DFT (r2SCAN) run on AgRuF6 (space group P-31c) finished: constant-volume heat capacity at 50 K = 53.6 J/(mol K), constant-volume heat capacity at 100 K = 95.2 J/(mol K), constant-volume heat capacity at 200 K = 142.4 J/(mol K), constant-volume heat capacity at 298 K = 165.6 J/(mol K), constant-volume heat capacity at 600 K = 189.6 J/(mol K), constant-volume heat capacity at 1000 K = 196.0 J/(mol K)
r2SCAN+rVV10 run on Cs2PdBi2 (space group Cmcm) finished: constant-volume heat capacity at 50 K = 89.0 J/(mol K), constant-volume heat capacity at 100 K = 112.0 J/(mol K), constant-volume heat capacity at 200 K = 121.0 J/(mol K), constant-volume heat capacity at 298 K = 123.0 J/(mol K), constant-volume heat capacity at 600 K = 124.5 J/(mol K), constant-volume heat capacity at 1000 K = 124.5 J/(mol K)
r2SCAN+rVV10 run on In2BiSb (space group I-42d) finished: constant-volume heat capacity at 50 K = 51.2 J/(mol K), constant-volume heat capacity at 100 K = 80.0 J/(mol K), constant-volume heat capacity at 200 K = 94.0 J/(mol K), constant-volume heat capacity at 298 K = 97.2 J/(mol K), constant-volume heat capacity at 600 K = 99.2 J/(mol K), constant-volume heat capacity at 1000 K = 99.6 J/(mol K)
r2SCAN+rVV10 run on GaSiS3 (space group P-31m) finished: constant-volume heat capacity at 50 K = 21.0 J/(mol K), constant-volume heat capacity at 100 K = 56.0 J/(mol K), constant-volume heat capacity at 200 K = 92.5 J/(mol K), constant-volume heat capacity at 298 K = 107.0 J/(mol K), constant-volume heat capacity at 600 K = 119.5 J/(mol K), constant-volume heat capacity at 1000 K = 123.0 J/(mol K)